Computed values

Within r2SCAN + SOC, holes in ZnRh2Se4 (space group Fd-3m) (remark: The undoped crystal's own electrons and holes change the coefficient by 10 μV/K or more up to 10¹⁹ per cm³ at 600 K and up to 10²⁰ at 900 K, and the second set's often at heavier doping and lower temperature too. Those values, of which some even have their sign reversed, hang on the gap, and on giving electrons and holes the same relaxation time. r2SCAN usually makes a gap too narrow. HSE06 gives these bands a gap of 1.17 eV) is found to have an absolute Seebeck coefficient S(T = 300 K) at doping level N = 1e+18 cm⁻³ of 726 μV/K, an absolute Seebeck coefficient S(T = 300 K) at doping level N = 1e+19 cm⁻³ of 528 μV/K, an absolute Seebeck coefficient S(T = 300 K) at doping level N = 1e+20 cm⁻³ of 332 μV/K and an absolute Seebeck coefficient S(T = 300 K) at doping level N = 1e+21 cm⁻³ of 148 μV/K.

rhombohedral La2O (space group #166) was studied in r2SCAN, where its E_form equals -1.9 eV per atom.

Within r2SCAN+rVV10, tetragonal Hf2Si (101) deposited on orthorhombic BiF3 (010) (remark: this method failed a lab check: work of separation) is found to have a work per unit area to separate the interface into two free surfaces of 2.51 J/m2.

Within r2SCAN, Ba3CdRuO6 (space group R-3c) is found to have an O quadrupolar coupling constant CQ (absolute value) of 3.20 MHz and a highest ν_NQR(O) of 0.862 MHz.

tetragonal ScRu2Sn (space group #123) was studied in r2SCAN, where its unscreened plasma frequency equals 4.84 eV, its Fermi-surface rms average of vF equals 5.87 ×10⁵ m/s, its λ × ρ0 equals 12.6 ×10⁻¹⁶ Ω m², its ħω_p,min equals 4.65 eV, its largest principal plasma frequency equals 5.22 eV and its ρλ product along the best axis equals 10.9 ×10⁻¹⁶ Ω m².

Within r2SCAN, Sc4Au3Ga (space group R-3m) is found to have a total DOS at the Fermi energy calculated with SOC of 0.59 per eV per atom.

triclinic C8H8O4F2 (space group #2) was studied in r2SCAN+rVV10, where its stiffness coefficient c11 equals 31.7 GPa, its stiffness coefficient c12 equals 14.1 GPa, its stiffness coefficient c13 equals 13.3 GPa, its stiffness coefficient c22 equals 40.1 GPa, its stiffness coefficient c23 equals 7.0 GPa and its stiffness coefficient c33 equals 23.1 GPa.

Within HSE06, monoclinic MgV3O8 (space group #15) is found to have a largest absolute integrated magnetization in any V atomic sphere of 0.71 μB and a largest absolute integrated magnetization in any O atomic sphere of 0.10 μB.

orthorhombic K2UBr5 (space group #62) was studied in HSE06, where its theoretical band gap equals 3.1 eV.

Within r2SCAN+rVV10, the V_{Se}⁰ defect in orthorhombic CsLaCdSe3 (space group #63) (in the selenium-rich limit) is found to have an E_form of 3.1 eV.

Y2Pt3Cu (space group P63/mmc) was studied in r2SCAN, where its cell volume per atom equals 18 Å3/atom.

Within HSE06, tetragonal Mo2IrCo (space group #123) is found to have a mean density of states in a window of roughly ±0.2 eV centred on EF of 0.394 states/eV per atom and an average Fermi velocity of 8.639 10⁵ m/s.

Na vacancy in NaBa3TaO6 (space group R-3c) (in the growth that favours it most) was studied in r2SCAN with HSE06 band edges (remark: further charges may be stable), where its defect formation energy E^f for a mid-gap Fermi level equals -0.21 eV.

monoclinic Mg3ZnSi2O8 (space group #8) (uniaxially strained by +3% along [001], zero transverse strain) was studied in TASK, where its theoretical band gap equals 5.4 eV.

Within r2SCAN, orthorhombic Y3MgIn2 (space group #65) is found to have a real permittivity ε′ at 633 nm of -1.5 and an imaginary relative permittivity (2nk) at 633 nm of 27.

Within MACE-MPA-0 (machine-learned potential), Sc3Sb2Te (space group P63/mmc) (+2% uniaxial strain along [1-100], other dimensions held) is found to have a strain energy Es of 3.207 meV atom⁻¹ and a uniaxial tensile stress (negative in compression) of 1.964 GPa.

monoclinic NbOClBr2 (space group #5) (-1.6% [100] uniaxial strain) was studied in HSE06+D3(BJ) (remark: without LO-TO splitting), where its highest optical phonon frequency at Γ equals 701 cm-1.

Within r2SCAN, orthorhombic KCu(CO3)F (space group #26) (absolute temperature 300 K) is found to have a cubic anharmonic force as a percentage of the harmonic force at classical thermal displacements of 14, a percentage share of four-phonon interactions in the scattering of heat-conducting phonons of 25 and a coherences' conductivity κC as a percentage of total lattice thermal conductivity of 21.

monoclinic BaTiGe2O7 (space group #5) (absolute temperature 600 K) was studied in r2SCAN, where its 50% thermal conductivity accumulation frequency equals 78 cm-1 and its 90% thermal conductivity accumulation frequency equals 336 cm-1.

Fd-3m LuRh2(110) on Im-3m W(110) was studied in r2SCAN+rVV10, where its work per unit area to separate the interface into two free surfaces equals 4.63 J/m2, its closest atomic contact across the interface equals 2.39 Å and its work function difference (LuRh2 minus W) equals -0.615 eV.

Within r2SCAN, hexagonal TiAuZn4 (space group #191) is found to have an E_form of -0.2 eV per atom.

Within r2SCAN, μ-Mo6Co7 (remark: the magnetic order is undecided) is found to have a maximum atomic magnetic moment μ_max of 1.91 μB, a spontaneous magnetization of 0.82 T, a magnitude of the spin polarisation of the Fermi-level density of states of 14 % and an energy by which FM order is favored over the best competing order of 3 meV per magnetic atom.

Within r2SCAN, tetragonal Ti4FeZn3 (space group #123) (remark: metallic, and in good metals electrons carry most of the heat) is found to have a ratio of bulk to shear moduli (K/G) of 2.06, a longitudinal elastic wave velocity (vl) of 5.71 km s⁻¹, a transverse wave speed cT of 3.10 km s⁻¹, an average elastic wave velocity vm of 3.46 km s⁻¹, a Debye temperature (ΘD) of 418 K and a κ_min of 1.1 W/m·K.

Within r2SCAN with HSE06 band edges, the Sr_{Ga} defect in cubic GaAs is found to have an acceptor ionization energy (0/−) of 0.50 eV and a (0/−) defect level below the bottom of the conduction band of 0.85 eV.